| Compound | Symmetry | Functional | Remark | Result |
|---|---|---|---|---|
| MgRh2IrB | P4/mmm | DFT-r2SCAN | - | V_zz(Mg) 0.35 ×10²¹ V/m²; EFG asymmetry parameter η at the Mg site 0.00; unsigned quadrupole coupling constant (QCC) of Mg 1.67 MHz; Mg NQR frequency ν_NQR (highest line) 0.502 MHz; V_zz(Rh) -4.73 ×10²¹ V/m²; EFG asymmetry parameter η at the Rh site 0.69 |
| CoPdP | P4/nmm | r2SCAN+SOC | The undoped crystal's own electrons and holes change the coefficient by 10 μV/K or more up to 10²¹ per cm³ at 300 K, up to 10²¹ at 600 K and up to 10²¹ at 900 K, and the second set's often at heavier doping and lower temperature too. Those values, of which some even have their sign reversed, hang on the overlap, and on giving electrons and holes the same relaxation time. r2SCAN can close a real gap. HSE06 gives these bands no gap | undoped Seebeck coefficient at 300 K in the density-of-states scattering model 24 μV/K; undoped Seebeck coefficient at 600 K in the density-of-states scattering model 35 μV/K; undoped Seebeck coefficient at 900 K in the density-of-states scattering model 29 μV/K |